{"formula": "YInGa2O6", "sg": "R32", "xc": "PBEsol", "volume of the conventional unit cell (hexagonal axes) [Å³]": 326.3, "number of formula units Z": 3}